Computed values

compound & symmetry & functional & result \\
\hline
V$_{3}$Mn & Pm$\bar{3}$n & DFT (r2SCAN) & interband imaginary permittivity ε″ at 3 eV 18; interband imaginary permittivity ε″ at 5 eV 8.6 \\
BaLa(BO$_{3}$)$_{2}$ & R$\bar{3}$ & DFT (r2SCAN) & interband imaginary permittivity ε″ at 3 eV 0.00; interband imaginary permittivity ε″ at 5 eV 0.04 \\
CaPt4Si12 & Im-3 & DFT (r2SCAN) & interband imaginary permittivity ε″ at 0.5 eV 139; interband imaginary permittivity ε″ at 0.75 eV 64; interband imaginary permittivity ε″ at 1 eV 49; interband imaginary permittivity ε″ at 1.25 eV 28; interband imaginary permittivity ε″ at 1.5 eV 15; interband imaginary permittivity ε″ at 2 eV 9.4 \\
Au$_{3}$Sb$_{2}$ & C2/c & DFT (r2SCAN) & interband imaginary permittivity ε″ at 3 eV 13; interband imaginary permittivity ε″ at 5 eV 6.6 \\
La$_{6}$As$_{2}$PS$_{3}$ & C2/m & r²SCAN+rVV10 & interband imaginary permittivity ε″ at 0.5 eV 4.5; interband imaginary permittivity ε″ at 0.75 eV 1.2; interband imaginary permittivity ε″ at 1 eV 0.51; interband imaginary permittivity ε″ at 1.25 eV 0.31; interband imaginary permittivity ε″ at 1.5 eV 0.27; interband imaginary permittivity ε″ at 2 eV 1.0 \\
ScCu2Zn4 & I4/mmm & DFT (r2SCAN) & interband imaginary permittivity ε″ at 3 eV 15; interband imaginary permittivity ε″ at 5 eV 8.2 \\
Pd$_{3}$Ag$_{3}$Au$_{2}$ & Immm & DFT (r2SCAN) & interband imaginary permittivity ε″ at 3 eV 10; interband imaginary permittivity ε″ at 5 eV 4.5 \\
Ti$_{3}$W & Cmcm & DFT (r2SCAN) & interband imaginary permittivity ε″ at 0.5 eV 145; interband imaginary permittivity ε″ at 0.75 eV 67; interband imaginary permittivity ε″ at 1 eV 51; interband imaginary permittivity ε″ at 1.25 eV 33; interband imaginary permittivity ε″ at 1.5 eV 21; interband imaginary permittivity ε″ at 2 eV 15 \\
Mg$_{3}$NbPt$_{4}$ & P4/mmm & DFT (r2SCAN) & interband imaginary permittivity ε″ at 3 eV 13; interband imaginary permittivity ε″ at 5 eV 7.2 \\
ScHf$_{4}$N$_{5}$ & R$\bar{3}$m & DFT (r2SCAN) & interband imaginary permittivity ε″ at 3 eV 0.61; interband imaginary permittivity ε″ at 5 eV 3.2 \\
PdIn8Sn2 & C2/m & DFT (r2SCAN) & interband imaginary permittivity ε″ at 0.5 eV 162; interband imaginary permittivity ε″ at 0.75 eV 100; interband imaginary permittivity ε″ at 1 eV 71; interband imaginary permittivity ε″ at 1.25 eV 51; interband imaginary permittivity ε″ at 1.5 eV 41; interband imaginary permittivity ε″ at 2 eV 26 \\
Ta$_{2}$VRu$_{5}$ & Pbam & DFT (r2SCAN) & interband imaginary permittivity ε″ at 0.5 eV 65; interband imaginary permittivity ε″ at 0.75 eV 53; interband imaginary permittivity ε″ at 1 eV 41; interband imaginary permittivity ε″ at 1.25 eV 32; interband imaginary permittivity ε″ at 1.5 eV 31; interband imaginary permittivity ε″ at 2 eV 32 \\
Hf$_{4}$AgIn & Cmmm & DFT (r2SCAN) & interband imaginary permittivity ε″ at 0.5 eV 48; interband imaginary permittivity ε″ at 0.75 eV 42; interband imaginary permittivity ε″ at 1 eV 31; interband imaginary permittivity ε″ at 1.25 eV 26; interband imaginary permittivity ε″ at 1.5 eV 26; interband imaginary permittivity ε″ at 2 eV 23 \\
Ti$_{2}$P & Pnma & DFT (r2SCAN) & interband imaginary permittivity ε″ at 0.5 eV 62; interband imaginary permittivity ε″ at 0.75 eV 39; interband imaginary permittivity ε″ at 1 eV 31; interband imaginary permittivity ε″ at 1.25 eV 31; interband imaginary permittivity ε″ at 1.5 eV 26; interband imaginary permittivity ε″ at 2 eV 20 \\
Sr$_{2}$Pd$_{4}$Sn$_{3}$As & P$\bar{4}$m2 & DFT (r2SCAN) & interband imaginary permittivity ε″ at 3 eV 5.8; interband imaginary permittivity ε″ at 5 eV 6.9 \\
Rh$_{2}$Bi$_{3}$ & P6$_{3}$/mmc & DFT (r2SCAN) & interband imaginary permittivity ε″ at 0.5 eV 93; interband imaginary permittivity ε″ at 0.75 eV 54; interband imaginary permittivity ε″ at 1 eV 35; interband imaginary permittivity ε″ at 1.25 eV 43; interband imaginary permittivity ε″ at 1.5 eV 35; interband imaginary permittivity ε″ at 2 eV 17 \\